Calculated properties

Compound; Symmetry; Method; Remark; Result
AsCrNiO5; #15; HSE; -; total magnetic moment 1.00 μB/formula unit
FeNi3Be3Si; R3; GGA-PBEsol; -; net magnetic moment 0.00 μB/formula unit
S2SmTl; #166; MGGAC; other calculations of this phase find no net moment; total spin moment per formula unit 5.04 μB
AgCaLuTe3; #160; r²SCAN; -; total spin moment 0.00 μB/formula unit
HgMg2S3; #43; r²SCAN; -; net moment per formula unit 0.00 μB
LiNp5S8; #1; r²SCAN; -; magnetic moment 20.00 μB/formula unit
F6KOs; #148; vdW-DF-C09; other calculations of this phase find no net moment; net moment 3.00 μB/formula unit
AgTe2Tm; #156; r2SCAN+rVV10; 4f moments left out; magnetic moment 0.00 μB/formula unit
CuLi2Pt3; #194; r²SCAN; -; net magnetic moment per formula unit 0.00 μB
CsFeO6Pb2; #12; r2SCAN+rVV10; -; magnetic moment per formula unit 0.00 μB
Bi2GeO8W; #2; r²SCAN; -; total magnetic moment per formula unit 0.00 μB
Ag4F7V; #8; PBE+U; another spin order may be lower; net magnetic moment 2.00 μB/formula unit